At the r²SCAN+U level, Fe3SnV2(PO4)6 (P1) shows a density of states at the Fermi energy of 0.25 per eV per atom.
At the r2SCAN meta-GGA level, Sr2CaP4 (Fdd2) shows a powder d_eff of 14.3 pm/V, a maximum second-order NLO coefficient d for co-polarized fundamental and SH waves of 22.1 pm/V and a nonlinear optical Miller delta δ_M of 0.033 pm/V.
According to r2SCAN meta-GGA, ordered Hf2Fe2CuRhAl0.5In1.5 (Fmm2) (remark: doubtful) has a cell volume per atom of 15.8 A^3/atom.
According to r2SCAN meta-GGA, a (10-14) slab of Bi2CoFeO6 (R3) has a surface energy of 0.98 J m-2.
At the HSE06 hybrid DFT level, the (01-12) surface of Sr4NiO6 (R-3c) (ending in half a plane of Sr over O, from the bulk band edges) shows a surface electron affinity (EA) of 0.13 eV.
At the r²SCAN+rVV10 level, K5BiO (Immm) shows a convex hull distance ΔE_hull of 46 meV/atom, a cohesive energy (E_coh) of 2.19 eV/atom, a density of 2.96 g/cm³ and a heat of formation with spin-orbit effects included of -0.758 eV/atom.
At the SCAN+rVV10 level, a vanadium-for-Pd substitution in L12 PdCu3 (Pm-3m) (1 of 8 replaced) shows a near-Fermi-level density of states (DOS, window half-width ≈ 0.4 eV) of 0.384 states/eV per atom, a degree of spin polarisation around E_F of 5.79 %, a total magnetic moment per cell of 3.307 μB and a maximum site-projected spin moment of 2.146 μB.
At the r2SCAN meta-GGA level, PdPb2 (I4/mcm) shows a principal EFG component V_zz at the Pd site of -4.54 ×10²¹ V/m², a η of the EFG at Pd of 0.00, a modulus of the palladium nuclear quadrupole coupling e²Qq/h of 72.4 MHz, a maximum palladium nuclear quadrupole resonance (NQR) frequency of 21.7 MHz, a principal EFG component V_zz at the Pb site of -11.1 ×10²¹ V/m² and a η of the EFG at Pb of 1.
According to GW (G0W0 from r²SCAN), Ca2Zn2P3 (C2/m) has a calculated smallest valence-to-conduction band separation at the same k-point of 1.24 eV, a quasiparticle weight at the valence band maximum of 0.76, a renormalisation factor Z at the conduction-band minimum of 0.78, a calculated E_g (with SOC) of 1.18 eV and a calculated direct band gap with SOC of 1.24 eV.
According to r²SCAN+U, Rb2Nb6VCl18 (R-3) (at 300 kelvin) has a lattice contribution to the thermal conductivity parallel to a of 1.2 W/(m·K), a b-axis lattice thermal conductivity of 1.2 W/(m·K) and a κ_L along c of 1.3 W/(m·K).
According to r2SCAN meta-GGA, ScPdZn (I4mm) has an interband ε_2 at 3 eV of 11 and an interband ε_2 at 5 eV of 9.8.
According to r²SCAN with HSE06 band edges, Si vacancy in BaCuSi2P3 (P21/m) (remark: further charges may be stable) has a zero-phonon line energy E_ZPL for capture of an electron by the defect with charge +2 of 0.68 eV, a structural relaxation energy after a defect of charge +2 captures an electron of 0.25 eV, an average phonon energy for electron capture in charge state +2 of 24 meV, a Huang–Rhys factor (lower bound) for electron capture in the +2 charge state of 10.0, a configuration-coordinate crossing-point barrier for electron capture by the +2 charge state of 0.20 eV and a photoluminescence peak energy for radiative recombination of a conduction-band electron with the defect in charge state +2 of 0.44 eV.